First-principles data

formula & symmetry & measured & method & result \\
\hline
Sn7Ti3O20 & Cmmm, no. 65 & - & Boltzmann equation in r2SCAN & share of the lattice thermal conductivity that is tunnelling between modes at 300 K by the Boltzmann equation in r2SCAN 5.00 %; ratio of the best direction's lattice thermal conductivity to the worst's at 300 K by the Boltzmann equation in r2SCAN 1.28; lattice thermal conductivity in its worst direction at 300 K by the Boltzmann equation in r2SCAN 14.59 W/(m K); mean width of the phonons, as a share of their frequency, at 300 K by the Boltzmann equation in r2SCAN 1.50 %; mean lattice thermal conductivity in r2SCAN at 300 K 16.2 W/(m K) \\
Ba2MnS3 & Pnma & - & Boltzmann equation in r2SCAN+rVV10 & share of the lattice thermal conductivity that is tunnelling between modes at 300 K by the Boltzmann equation in r2SCAN 5.23 %; mean width of the phonons, as a share of their frequency, at 300 K by the Boltzmann equation in r2SCAN 1.57 % \\
Cd3ZnSe4 & P-43m & - & Boltzmann equation in r2SCAN+rVV10 & share of the lattice thermal conductivity that is tunnelling between modes at 300 K by the Boltzmann equation in r2SCAN 2.62 %; ratio of the best direction's lattice thermal conductivity to the worst's at 300 K by the Boltzmann equation in r2SCAN 1.00; lattice thermal conductivity in its worst direction at 300 K by the Boltzmann equation in r2SCAN 4.99 W/(m K); mean width of the phonons, as a share of their frequency, in r2SCAN with dispersion forces at 300 K 2.5 %; mean lattice thermal conductivity at 300 K by the Boltzmann equation in r2SCAN 4.99 W/(m K) \\
chalcopyrite InLiTe2 & - & - & Boltzmann equation in r2SCAN & share of the lattice thermal conductivity that is tunnelling between modes at 300 K by the Boltzmann equation in r2SCAN 1.30 %; ratio of the best direction's lattice thermal conductivity to the worst's at 300 K by the Boltzmann equation in r2SCAN 1.38; lattice thermal conductivity in its worst direction at 300 K by the Boltzmann equation in r2SCAN 4.63 W/(m K); mean width of the phonons, as a share of their frequency, at 300 K by the Boltzmann equation in r2SCAN 1.28 %; mean lattice thermal conductivity in r2SCAN at 300 K 5.21 W/(m K) \\
NbEuBa2O6 & C2/m, no. 12 & - & Boltzmann equation in r2SCAN & share of the lattice thermal conductivity that is tunnelling between modes at 300 K by the Boltzmann equation in r2SCAN 35.83 %; mean width of the phonons, as a share of their frequency, in r2SCAN at 300 K 6.4 % \\
InAg2BSe4 & I-4, no. 82 & - & Boltzmann equation in r2SCAN & share of the lattice thermal conductivity that is tunnelling between modes at 300 K by the Boltzmann equation in r2SCAN 25.94 %; ratio of the best direction's lattice thermal conductivity to the worst's at 300 K by the Boltzmann equation in r2SCAN 1.30; lattice thermal conductivity in its worst direction at 300 K by the Boltzmann equation in r2SCAN 0.45 W/(m K); mean width of the phonons, as a share of their frequency, at 300 K by the Boltzmann equation in r2SCAN 5.56 %; mean lattice thermal conductivity at 300 K by the Boltzmann equation in r2SCAN 0.53 W/(m K); mean lattice thermal conductivity in r2SCAN at 300 K in grains of 20 nm 0.432 W/(m K) \\
Al2Sr3O6 & I4/mmm, no. 139 & - & Boltzmann equation in r2SCAN & share of the lattice thermal conductivity that is tunnelling between modes at 300 K by the Boltzmann equation in r2SCAN 5.48 %; ratio of the best direction's lattice thermal conductivity to the worst's at 300 K by the Boltzmann equation in r2SCAN 1.61; lattice thermal conductivity in its worst direction at 300 K by the Boltzmann equation in r2SCAN 6.32 W/(m K); mean width of the phonons, as a share of their frequency, at 300 K by the Boltzmann equation in r2SCAN 1.79 %; mean lattice thermal conductivity at 300 K by the Boltzmann equation in r2SCAN 8.90 W/(m K) \\
B1 ScN & - & thermal conductivity 27.9 W/(m K) (cubic) & Boltzmann equation in r2SCAN & share of the lattice thermal conductivity that is tunnelling between modes at 300 K by the Boltzmann equation in r2SCAN 0.00 %; ratio of the best direction's lattice thermal conductivity to the worst's at 300 K by the Boltzmann equation in r2SCAN 1.00; lattice thermal conductivity in its worst direction at 300 K by the Boltzmann equation in r2SCAN 39.38 W/(m K); mean width of the phonons, as a share of their frequency, at 300 K by the Boltzmann equation in r2SCAN 1.30 %; mean lattice thermal conductivity in r2SCAN at 300 K 39.38 W/(m K) \\
Ga2S3 & R-3c, no. 167 & - & Boltzmann equation in r2SCAN & share of the lattice thermal conductivity that is tunnelling between modes at 300 K by the Boltzmann equation in r2SCAN 13.22 %; ratio of the best direction's lattice thermal conductivity to the worst's at 300 K by the Boltzmann equation in r2SCAN 1.63; lattice thermal conductivity in its worst direction at 300 K by the Boltzmann equation in r2SCAN 2.40 W/(m K); mean width of the phonons, as a share of their frequency, at 300 K by the Boltzmann equation in r2SCAN 4.29 %; mean lattice thermal conductivity in r2SCAN at 300 K 2.9 W/(m K) \\